monoclinic SrAuSbTe3 (space group P21/m)
functional: r2SCAN+rVV10
energy above the convex hull: 88 meV per atom
cohesive energy: 3.34 eV atom⁻¹
ρ: 7.03 g/cm3
E_form (SOC): -0.653 eV atom⁻¹

Cs3ErF6 (space group C2/m)
functional: r²SCAN
remark: 4f levels left out
energy above the convex hull: 0.0 meV per atom
ρ: 4.82 g/cm3